Within HSE06, S4SiZn2 (I-42m) is found to have a volume of 21.1 Å³ per atom.
Zn4Ga9Al11 (Cmmm) was studied in r2SCAN, where its volume equals 16.7 Å³ per atom.
Within r2SCAN, IrMgO3 (R-3) is found to have a volume of 10.6 Å³ per atom.
Within r2SCAN+rVV10, barium ditelluride (C2/m) is found to have a volume of 40.0 Å³ per atom.